- orthorhombic Cu3 In1 La3 (space group Cmcm, no. 63): r²SCAN La 5d partial density of states at the Fermi level per eV per La atom 1.26, La 4f partial density of states at the Fermi level per eV per La atom 0.13, Cu 3d partial density of states at the Fermi level per eV per Cu atom 0.10, In 5s partial density of states at the Fermi level per eV per In atom 0.039, In 5p partial density of states at the Fermi level per eV per In atom 0.67
- hexagonal Ca1 Pt2 Si1 (space group P6222, no. 180): r²SCAN Ca 3d partial density of states at the Fermi level per eV per Ca atom 0.20, Pt 5d partial density of states at the Fermi level per eV per Pt atom 0.28, Si 3p partial density of states at the Fermi level per eV per Si atom 0.36
- tetragonal Ga5 Hf1 Pd1 (space group P4/mmm, no. 123): r²SCAN Hf 5d partial density of states at the Fermi level per eV per Hf atom 0.54, Pd 4d partial density of states at the Fermi level per eV per Pd atom 0.14, Ga 4s partial density of states at the Fermi level per eV per Ga atom 0.076, Ga 4p partial density of states at the Fermi level per eV per Ga atom 0.20
- hexagonal Rh3 Si2 Sm1 (space group P6/mmm, no. 191): r²SCAN Sm 5d partial density of states at the Fermi level per eV per Sm atom 0.24, Rh 4d partial density of states at the Fermi level per eV per Rh atom 0.20, Si 3p partial density of states at the Fermi level per eV per Si atom 0.20
- tetragonal As1 Ir1 Pd1 (space group P4/nmm, no. 129): r²SCAN Ir 5d partial density of states at the Fermi level per eV per Ir atom 0.11, Pd 4d partial density of states at the Fermi level per eV per Pd atom 0.13, As 4s partial density of states at the Fermi level per eV per As atom 0.020, As 4p partial density of states at the Fermi level per eV per As atom 0.089
- RbCeCuBr6 (space group P-1): r²SCAN+rVV10 Ce 5d partial density of states at the Fermi level per eV per Ce atom 0.038, Ce 4f partial density of states at the Fermi level per eV per Ce atom 5.07, Cu 3d partial density of states at the Fermi level per eV per Cu atom 2.39, Br 4p partial density of states at the Fermi level per eV per Br atom 0.32
- hexagonal B1 Pt3 (space group P6322, no. 182): r²SCAN Pt 5d partial density of states at the Fermi level per eV per Pt atom 0.30, B 2p partial density of states at the Fermi level per eV per B atom 0.14
- Zr2CuAl4 (space group Cmcm): r²SCAN Zr 4d partial density of states at the Fermi level per eV per Zr atom 1.06, Cu 3d partial density of states at the Fermi level per eV per Cu atom 0.14, Al 3p partial density of states at the Fermi level per eV per Al atom 0.18
- Mn3Al (space group I4/mmm): r²SCAN Mn 3d partial density of states at the Fermi level per eV per Mn atom 0.60, Al 3p partial density of states at the Fermi level per eV per Al atom 0.20
- monoclinic N4 Nb1 Ti2 Zr1 (space group P2/m, no. 10): r²SCAN Zr 4d partial density of states at the Fermi level per eV per Zr atom 0.38, Ti 3d partial density of states at the Fermi level per eV per Ti atom 0.75, Nb 4d partial density of states at the Fermi level per eV per Nb atom 0.87, N 2p partial density of states at the Fermi level per eV per N atom 0.13
- orthorhombic Au5 Si3 Y2 (space group Cmc21, no. 36): r²SCAN Y 4d partial density of states at the Fermi level per eV per Y atom 0.37, Au 5d partial density of states at the Fermi level per eV per Au atom 0.072, Si 3p partial density of states at the Fermi level per eV per Si atom 0.25
- Sr4AgSn3 (space group Pmm2): r²SCAN Sr 4d partial density of states at the Fermi level per eV per Sr atom 0.34, Ag 4d partial density of states at the Fermi level per eV per Ag atom 0.048, Sn 5s partial density of states at the Fermi level per eV per Sn atom 0.019, Sn 5p partial density of states at the Fermi level per eV per Sn atom 0.42